Calculated properties

Formula; Space group; experiment; Method; Result
orthorhombic In1 La2 O7 Sb1; Imma, orthorhombic; -; r2SCAN; "dimensionless Fröhlich coupling strength for electrons 1.74; Eb (electron polaron) 107 meV; conduction-band polaron mass 0.54 m0; αh 3.17; hole polaron binding energy 201 meV; m_pol (holes) 2.6 m0"
Zn2SiO4-III; Pnma; Zn2SiO4 (willemite, R-3): band gap = 5.4 eV; HSE06; theoretical electronic band gap 4.74 eV